Calculated properties

Crystal  Space group  Functional  Result
MnCuAl  #129  r²SCAN  average Bader volume of Mn 14.5 Å3; average Bader volume of Cu 14.7 Å3; average Bader volume of Al 10.1 Å3
K2PaBr6  #14  r2SCAN+rVV10  average Bader volume of K 21.9 Å3; average Bader volume of Pa 20.5 Å3; average Bader volume of Br 41.4 Å3
Nb2NiZn  #123  r²SCAN  average Bader volume of Nb 15.1 Å3; average Bader volume of Ni 14.2 Å3; average Bader volume of Zn 15.3 Å3
Ag5Sc2Cl12  C2/m  r2SCAN+rVV10  average Bader volume of Ag 18.9 Å3; average Bader volume of Sc 9.6 Å3; average Bader volume of Cl 27.5 Å3
AlV2O4  #141  r2SCAN+U  average Bader volume of Al 3.6 Å3; average Bader volume of V 8.3 Å3; average Bader volume of O 12.6 Å3
ordered K0.5Na1.5AgAs  #6  r²SCAN  average Bader volume of K 20.7 Å3; average Bader volume of Na 11.1 Å3; average Bader volume of Ag 29.4 Å3; average Bader volume of As 42.3 Å3
CaAgP  #189  r²SCAN  average Bader volume of Ca 13.3 Å3; average Bader volume of Ag 20.6 Å3; average Bader volume of P 25.8 Å3
Sb3O7  #74  r²SCAN  average Bader volume of Sb 10.4 Å3; average Bader volume of O 14.5 Å3
C18H14F4N2O2  #2  r2SCAN+rVV10  average Bader volume of C 9.3 Å3; average Bader volume of H 5.5 Å3; average Bader volume of O 16.6 Å3; average Bader volume of N 13.7 Å3; average Bader volume of F 15.1 Å3
Cr2Rh5Ge  #55  r²SCAN  average Bader volume of Cr 9.7 Å3; average Bader volume of Rh 15.5 Å3; average Bader volume of Ge 12.5 Å3
C8H9NO6  #7  r2SCAN+rVV10  average Bader volume of C 8.5 Å3; average Bader volume of H 4.0 Å3; average Bader volume of O 17.1 Å3; average Bader volume of N 13.2 Å3
Rb6Au3O  #148  r²SCAN  average Bader volume of Rb 34.7 Å3; average Bader volume of Au 59.8 Å3; average Bader volume of O 22.6 Å3
FeCo2Ni  #119  r²SCAN  average Bader volume of Fe 10.4 Å3; average Bader volume of Co 11.0 Å3; average Bader volume of Ni 11.3 Å3
LaScPt2Sn2  #164  r²SCAN  average Bader volume of La 23.3 Å3; average Bader volume of Sc 11.0 Å3; average Bader volume of Pt 27.3 Å3; average Bader volume of Sn 22.9 Å3
Ca3MgSe4  #123  r2SCAN+rVV10  average Bader volume of Ca 13.4 Å3; average Bader volume of Mg 6.8 Å3; average Bader volume of Se 37.3 Å3
YAl2B28  #1  r²SCAN  average Bader volume of Y 13.0 Å3; average Bader volume of Al 5.3 Å3; average Bader volume of B 8.0 Å3
SrMn(PO4)2  #147  r2SCAN+U  average Bader volume of Sr 17.2 Å3; average Bader volume of Mn 6.5 Å3; average Bader volume of P 2.8 Å3; average Bader volume of O 14.0 Å3
Ba2MgAg6Al  #166  r²SCAN  average Bader volume of Ba 31.2 Å3; average Bader volume of Mg 9.0 Å3; average Bader volume of Ag 29.5 Å3; average Bader volume of Al 11.5 Å3
La4Sb2Te  #122  r2SCAN+rVV10  average Bader volume of La 25.8 Å3; average Bader volume of Sb 40.9 Å3; average Bader volume of Te 39.5 Å3
Sb3TeAt7  #156  r2SCAN+rVV10  average Bader volume of Sb 25.5 Å3; average Bader volume of Te 41.8 Å3; average Bader volume of At 48.6 Å3
GaCr2Ti2S8  #44  r²SCAN  average Bader volume of Ga 12.9 Å3; average Bader volume of Cr 9.6 Å3; average Bader volume of Ti 9.2 Å3; average Bader volume of S 24.4 Å3
C32H26Mn2N4O10  #2  r2SCAN+rVV10  average Bader volume of N 13.4 Å3; average Bader volume of H 5.6 Å3; average Bader volume of Mn 11.2 Å3; average Bader volume of C 9.1 Å3; average Bader volume of O 16.8 Å3
NaLaFeWO6  #4  r2SCAN+U  average Bader volume of Na 8.5 Å3; average Bader volume of La 17.2 Å3; average Bader volume of Fe 9.3 Å3; average Bader volume of W 8.6 Å3; average Bader volume of O 13.2 Å3
Ti3Cu4In  #123  r²SCAN  average Bader volume of Ti 11.2 Å3; average Bader volume of Cu 16.5 Å3; average Bader volume of In 17.8 Å3
LaNiSb3  Pbcm  r²SCAN  average Bader volume of La 23.0 Å3; average Bader volume of Ni 13.9 Å3; average Bader volume of Sb 29.4 Å3
ScMg2Ag8  #12  r²SCAN  average Bader volume of Sc 11.3 Å3; average Bader volume of Mg 6.3 Å3; average Bader volume of Ag 21.4 Å3
K2TlUCl6  C2/m  r2SCAN+U  average Bader volume of K 23.3 Å3; average Bader volume of Tl 32.9 Å3; average Bader volume of U 21.8 Å3; average Bader volume of Cl 37.7 Å3
La2Pd4GaSn  #164  r²SCAN  average Bader volume of La 21.7 Å3; average Bader volume of Pd 21.6 Å3; average Bader volume of Ga 18.4 Å3; average Bader volume of Sn 23.0 Å3
ordered HfGa0.75Al0.25  #25  r²SCAN  average Bader volume of Hf 16.5 Å3; average Bader volume of Ga 22.0 Å3; average Bader volume of Al 17.2 Å3
Rb2U2TiSe6  #12  r2SCAN+rVV10  average Bader volume of Rb 29.1 Å3; average Bader volume of U 21.3 Å3; average Bader volume of Ti 11.6 Å3; average Bader volume of Se 36.6 Å3
C2H8Fe2N8O7S4  P-1  r2SCAN+rVV10  average Bader volume of Fe 11.6 Å3; average Bader volume of C 6.2 Å3; average Bader volume of O 16.5 Å3; average Bader volume of N 14.8 Å3; average Bader volume of H 2.9 Å3; average Bader volume of S 22.2 Å3
Ti(SO4)2  #146  r²SCAN  average Bader volume of Ti 6.9 Å3; average Bader volume of S 3.6 Å3; average Bader volume of O 15.8 Å3